DFT results

Crystal & Space group & Theory & Remark & Result \\
\hline
Pr$_2$O$_2$S & No. 164 & r²SCAN & - & 11 component of the elastic stiffness tensor in Voigt notation 185 GPa; 12 component of the elastic stiffness tensor in Voigt notation 84.2 GPa; 13 component of the elastic stiffness tensor in Voigt notation 73.1 GPa; 33 component of the elastic stiffness tensor in Voigt notation 175 GPa; 44 component of the elastic stiffness tensor in Voigt notation 67.6 GPa; 14 component of the elastic stiffness tensor in Voigt notation -0.7 GPa \\
Ba$_3$PTe & No. 11 & r²SCAN+rVV10 & - & 46 component of the elastic stiffness tensor in Voigt notation 0.0 GPa \\
NbNi$_2$Pt$_6$ & No. 12 & r²SCAN & - & 44 component of the elastic stiffness tensor in Voigt notation 129 GPa; 55 component of the elastic stiffness tensor in Voigt notation 94.3 GPa; 66 component of the elastic stiffness tensor in Voigt notation 115 GPa; 15 component of the elastic stiffness tensor in Voigt notation 5.7 GPa; 25 component of the elastic stiffness tensor in Voigt notation -1.5 GPa; 35 component of the elastic stiffness tensor in Voigt notation 11.6 GPa \\
IrCuAl$_2$ & No. 67 & r²SCAN & - & 11 component of the elastic stiffness tensor in Voigt notation 366 GPa; 12 component of the elastic stiffness tensor in Voigt notation 109 GPa; 13 component of the elastic stiffness tensor in Voigt notation 113 GPa; 22 component of the elastic stiffness tensor in Voigt notation 359 GPa; 23 component of the elastic stiffness tensor in Voigt notation 111 GPa; 33 component of the elastic stiffness tensor in Voigt notation 343 GPa \\
Pt$_2$Al & No. 62 & r²SCAN & - & 44 component of the elastic stiffness tensor in Voigt notation 61.9 GPa; 55 component of the elastic stiffness tensor in Voigt notation 43.1 GPa; 66 component of the elastic stiffness tensor in Voigt notation 82.1 GPa \\
Ca$_4$MgRh & No. 15 & r²SCAN & elastically unstable & 46 component of the elastic stiffness tensor in Voigt notation 0.1 GPa \\
Y$_2$CuSi$_2$ & No. 12 & r²SCAN & - & 46 component of the elastic stiffness tensor in Voigt notation 4.0 GPa \\
AgInF6 & R-3 & r²SCAN & - & 15 component of the elastic stiffness tensor in Voigt notation 0.5 GPa \\
ordered CuInTe$_{1.5}$S$_{0.5}$ & No. 5 & r²SCAN+rVV10 & - & 44 component of the elastic stiffness tensor in Voigt notation 31.4 GPa; 55 component of the elastic stiffness tensor in Voigt notation 20.7 GPa; 66 component of the elastic stiffness tensor in Voigt notation 32.3 GPa; 15 component of the elastic stiffness tensor in Voigt notation -8.9 GPa; 25 component of the elastic stiffness tensor in Voigt notation -0.2 GPa; 35 component of the elastic stiffness tensor in Voigt notation 8.2 GPa \\
Sc6As2TeSe3 & C2/m & r²SCAN & - & 11 component of the elastic stiffness tensor in Voigt notation 171 GPa; 12 component of the elastic stiffness tensor in Voigt notation 35.9 GPa; 13 component of the elastic stiffness tensor in Voigt notation 36.0 GPa; 22 component of the elastic stiffness tensor in Voigt notation 145 GPa; 23 component of the elastic stiffness tensor in Voigt notation 64.3 GPa; 33 component of the elastic stiffness tensor in Voigt notation 141 GPa \\
Ba$_3$YSb$_3$ & No. 15 & r²SCAN+rVV10 & - & 44 component of the elastic stiffness tensor in Voigt notation 24.2 GPa; 55 component of the elastic stiffness tensor in Voigt notation 18.5 GPa; 66 component of the elastic stiffness tensor in Voigt notation 16.7 GPa; 15 component of the elastic stiffness tensor in Voigt notation -6.3 GPa; 25 component of the elastic stiffness tensor in Voigt notation 1.5 GPa; 35 component of the elastic stiffness tensor in Voigt notation -1.6 GPa \\
Ba$_8$Bi$_5$As & No. 82 & r²SCAN+rVV10 & - & 16 component of the elastic stiffness tensor in Voigt notation -2.4 GPa \\
AlOF & No. 62 & r²SCAN & - & 11 component of the elastic stiffness tensor in Voigt notation 240 GPa; 12 component of the elastic stiffness tensor in Voigt notation 43.8 GPa; 13 component of the elastic stiffness tensor in Voigt notation 77.9 GPa; 22 component of the elastic stiffness tensor in Voigt notation 208 GPa; 23 component of the elastic stiffness tensor in Voigt notation 45.4 GPa; 33 component of the elastic stiffness tensor in Voigt notation 166 GPa \\
YRh$_2$Al & No. 225 & r²SCAN & - & 11 component of the elastic stiffness tensor in Voigt notation 253 GPa; 12 component of the elastic stiffness tensor in Voigt notation 101 GPa; 44 component of the elastic stiffness tensor in Voigt notation 45.7 GPa \\
YHfN$_2$ & No. 166 & r²SCAN & - & 11 component of the elastic stiffness tensor in Voigt notation 434 GPa; 12 component of the elastic stiffness tensor in Voigt notation 107 GPa; 13 component of the elastic stiffness tensor in Voigt notation 125 GPa; 33 component of the elastic stiffness tensor in Voigt notation 427 GPa; 44 component of the elastic stiffness tensor in Voigt notation 175 GPa; 14 component of the elastic stiffness tensor in Voigt notation 16.6 GPa \\
Rb$_2$Zn$_5$As$_4$ & No. 63 & r²SCAN & - & 11 component of the elastic stiffness tensor in Voigt notation 113 GPa; 12 component of the elastic stiffness tensor in Voigt notation 26.8 GPa; 13 component of the elastic stiffness tensor in Voigt notation 27.2 GPa; 22 component of the elastic stiffness tensor in Voigt notation 84.7 GPa; 23 component of the elastic stiffness tensor in Voigt notation 19.0 GPa; 33 component of the elastic stiffness tensor in Voigt notation 117 GPa \\